Ta2W2Ti in #107 | r²SCAN | ρλ product along [001] 10.47 10⁻¹⁶ Ω m²
RhIn2 in #140 | r²SCAN (remark: doubtful) | ρλ product along [001] 21.34 10⁻¹⁶ Ω m²
HfPdCu in P4/nmm | r²SCAN | ρλ product along [001] 23.02 10⁻¹⁶ Ω m²